First-principles data

cubic Ba6PuO8 (space group Fm-3m) by r2SCAN+U → saturation magnetisation μ_0M_s 0.14 T
CsTl2MoCl6 (space group P21/c) by r2SCAN+U+rVV10 → saturation magnetisation μ_0M_s 0.11 T
hexagonal Fe6Si2B (space group P-62m) by r2SCAN → saturation magnetisation μ_0M_s 1.61 T, spin polarization ratio at the Fermi level -47 %
monoclinic NiCoSe4 (space group P21/c) by r2SCAN → saturation magnetisation μ_0M_s 0.11 T, spin polarization ratio at the Fermi level 100 %